With r2SCAN, we obtain for Y(TeO<sub>3</sub>)Cl [Pnma] a Cl 3p electron count per atom (filled states) of 5.6, a chlorine 3p band centre (filled states only, valence band top at zero) of -1.28 eV, an O 2p electron count per atom (filled states) of 5.0 and an oxygen 2p band centre (filled states only, valence band top at zero) of -2.06 eV.

Calculations on InVO4 [Cmcm] (at 5 GPa) with SCAN yield a calculated direct gap E<sub>g</sub>,dir of 3.660 eV.

Calculations on SrZnSi [P-6m2] (on the lattice of LaZnSi) with r2SCAN yield a Debye temperature (elastic) of 382.3 K.

With r2SCAN+U, we obtain for double perovskite Ba<sub>2</sub>NiMoO<sub>6</sub> (at 300 K) a phonon frequency at which cumulative κ<sub>lat</sub> reaches 50% of the total of 74 1/cm and a phonon frequency at which cumulative κ<sub>lat</sub> reaches 90% of the total of 226 1/cm.

With PBEsol+SOC, we obtain for MgPtZn2 [I4/mmm] an electron-phonon coupling strength of 0.27, a partial λ of the lowest three phonon branches relative to λ<sub>tot</sub> of 63 %, a SC transition temperature (Tc) of 0.00 K, a T<sub>c</sub> (anisotropic) of 0.00 K, a phonon-enhanced Sommerfeld coefficient of 2.7 mJ/(K² mol of formula units) and a spin-summed Fermi-level DOS of 0.23 per eV per atom.

Calculations on the Fm-3m GeTe (100)/P-31m CdAs<sub>2</sub>O<sub>6</sub> (10-12) interface with r2SCAN+rVV10 yield a work per unit area to separate the interface into two free surfaces of 0.692 J m-2, a closest atomic contact across the interface of 1.77 Å and an interface dipole of -0.610 eV.

With r2SCAN, we obtain for Ti<sub>8</sub>Al<sub>4</sub>CN<sub>3</sub> [P-3m1] a color coordinate L* of 74, an a* (CIELAB colour) of -3, a CIELAB b* of -3 and a CIELAB chroma C* of 4.

Calculations on the (010) surface of BaRhIn3 [Cmmm] (ending in Ba over 2 In) with r2SCAN yield a γ<sub>surf</sub> of 0.60 J m-2.

With HSE06+D3, we obtain for 3R-ZnIn<sub>2</sub>S<sub>4</sub> (+1.5% biaxial strain in the (0001) plane, other dimensions held) a lowest zone-centre optic mode frequency (negative when imaginary) of 35.84 1/cm.

With r2SCAN, we obtain for Bi<sub>2</sub>FeO<sub>6</sub> [C2] a net magnetic moment μ of 0.00 Bohr magnetons per atom.

Calculations on LiB<sub>6</sub>C [Amm2] with r2SCAN yield a mean atoms-in-molecules (AIM) basin volume for Li of 3.0 Å^3, a mean atoms-in-molecules (AIM) basin volume for B of 7.4 Å^3 and a mean atoms-in-molecules (AIM) basin volume for C of 12.2 Å^3.

With r2SCAN, we obtain for Co5Ni [Cmmm] a Co 3d projected DOS at the Fermi level (states/eV per Co atom) of 0.73 and a Ni 3d projected DOS at the Fermi level (states/eV per Ni atom) of 0.75.

Calculations on TiNbVO<sub>6</sub> [C2/m] with derived from displacements and Berry phases for the dielectric response (r2SCAN) yield an average frequency of the IR-active modes of 280 1/cm.

Calculations on BaSrMgAs<sub>2</sub> [Cmc2<sub>1</sub>] (at 300 K) with r2SCAN+rVV10 yield a lattice thermal conductivity κ<sub>L</sub> in the a direction of 2.7 W m-1 K-1, a κ<sub>L</sub> along b of 1.4 W m-1 K-1 and a κ<sub>L</sub> along c of 2.1 W m-1 K-1.

Calculations on rhombohedral double perovskite Ba<sub>2</sub>BiSbO<sub>6</sub> with r2SCAN yield an average on-site force constant of Ba of 88 N/m, an average on-site force constant of Bi of 192 N/m, an average on-site force constant of Sb of 532 N/m and an average on-site force constant of O of 139 N/m.

Calculations on Mn<sub>3</sub>Al<sub>2</sub>Si<sub>3</sub> [P-1] with r2SCAN yield a nearest-neighbour Mn–Si distance of 2.29 Å and a nearest-neighbour Mn–Al distance of 2.40 Å.